Q: What does HSE06 hybrid DFT give for K2AuCl4 (P4/mmm)?
A: The highest Au on-site moment magnitude within atom-centered spheres is 0.44 μ_B and the highest Cl on-site moment magnitude within atom-centered spheres is 0.11 μ_B.

Q: What does HSE06 hybrid DFT give for Bi3Ru3O11 (Pn-3)?
A: The highest Ru on-site moment magnitude within atom-centered spheres is 1.30 μ_B and the highest O on-site moment magnitude within atom-centered spheres is 0.12 μ_B.

Q: What does HSE06 hybrid DFT give for TaNb3(PO4)6 (R3)?
A: The highest Nb on-site moment magnitude within atom-centered spheres is 0.49 μ_B.

Task: estimate the HSE06 hybrid DFT result for cesium zinc actinium fluoride (Cs₂Zn₃AcF₁₂) (R3̄m).
Answer: highest Zn on-site moment magnitude within atom-centered spheres 0.10 μ_B

Task: estimate the HSE06 hybrid DFT result for calcium cobalt oxide (Ca₄CoO₆) (R3̄c).
Answer: highest Co on-site moment magnitude within atom-centered spheres 1.07 μ_B

Q: What does HSE06 hybrid DFT give for Rb3TaF7 (Cm)?
A: The highest Ta on-site moment magnitude within atom-centered spheres is 0.42 μ_B.

Q: What does HSE06 hybrid DFT give for RaMnP₂O₇ (P1̄)?
A: The highest Mn on-site moment magnitude within atom-centered spheres is 4.19 μ_B.

Q: What does HSE06 hybrid DFT give for Cs3HgMn2Br9 (R3m)?
A: The highest Mn on-site moment magnitude within atom-centered spheres is 4.55 μ_B.

Q: What does HSE06 hybrid DFT give for iridium vanadium iodide (IrVI₆) (P3̄1m)?
A: The highest V on-site moment magnitude within atom-centered spheres is 1.96 μ_B.

Q: What does HSE06 hybrid DFT give for lithium cerium tin sulfide (Li₂CeSnS₄) (P2/m)?
A: The highest Ce on-site moment magnitude within atom-centered spheres is 0.98 μ_B.

Task: estimate the HSE06 hybrid DFT result for MgNiFeO(PO₄)₂ (Pnma).
Answer: highest Fe on-site moment magnitude within atom-centered spheres 3.90 μ_B, highest Ni on-site moment magnitude within atom-centered spheres 1.25 μ_B and highest O on-site moment magnitude within atom-centered spheres 0.12 μ_B

Task: estimate the HSE06 hybrid DFT result for bismuth tungsten oxide (Bi₁₇W₃O₃₄) (P1).
Answer: highest W on-site moment magnitude within atom-centered spheres 0.33 μ_B

Task: estimate the HSE06 hybrid DFT result for KHg2F8 (C2/m).
Answer: highest Hg on-site moment magnitude within atom-centered spheres 0.19 μ_B

Task: estimate the HSE06 hybrid DFT result for Li₂CrV(PO₄)₂(OH)₂ (P1̄).
Answer: highest Cr on-site moment magnitude within atom-centered spheres 2.49 μ_B and highest V on-site moment magnitude within atom-centered spheres 1.55 μ_B

Task: estimate the HSE06 hybrid DFT result for thallium cobalt chloride (Tl₂Co₃Cl₈) (C2/m).
Answer: highest Co on-site moment magnitude within atom-centered spheres 2.69 μ_B

Q: What does HSE06 hybrid DFT give for strontium cadmium cobalt fluoride (SrCdCoF₆) (P3̄1c)?
A: The highest Co on-site moment magnitude within atom-centered spheres is 2.66 μ_B.

Task: estimate the HSE06 hybrid DFT result for calcium manganese chloride (Ca₂MnCl₆) (Pnnm).
Answer: highest Mn on-site moment magnitude within atom-centered spheres 4.51 μ_B

Q: What does HSE06 hybrid DFT give for thallium uranium tungsten oxide (TlUWO₆) (Imma)?
A: The highest U on-site moment magnitude within atom-centered spheres is 0.89 μ_B.

Task: estimate the HSE06 hybrid DFT result for Li₂Ni₃SbO₈ (R3̄).
Answer: highest Ni on-site moment magnitude within atom-centered spheres 0.89 μ_B

Q: What does HSE06 hybrid DFT give for rubidium strontium neptunium oxide (Rb₃SrNp₂O₉) (P3̄m1)?
A: The highest Np on-site moment magnitude within atom-centered spheres is 0.99 μ_B.

Q: What does HSE06 hybrid DFT give for francium molybdenum bromide (FrMoBr₆) (C2/c)?
A: The highest Mo on-site moment magnitude within atom-centered spheres is 0.81 μ_B.

Task: estimate the HSE06 hybrid DFT result for aluminum titanium chloride (Al₂TiCl₈) (P2₁/c).
Answer: highest Ti on-site moment magnitude within atom-centered spheres 1.56 μ_B

Task: estimate the HSE06 hybrid DFT result for cesium potassium manganese chloride (CsKMn₂Cl₆) (C2/c).
Answer: highest Mn on-site moment magnitude within atom-centered spheres 4.31 μ_B

Q: What does HSE06 hybrid DFT give for strontium rhodium fluoride (SrRhF₆) (Fm3̄m)?
A: The highest Rh on-site moment magnitude within atom-centered spheres is 0.62 μ_B.